First-principles data

CrP2 (C2/m) by r²SCAN => chromium electric field gradient (V_zz) 4.85 ×10²¹ V/m², asymmetry parameter of the electric field gradient at Cr 0.82, Cr quadrupolar coupling magnitude 17.6 MHz, highest-frequency Cr NQR line 9.73 MHz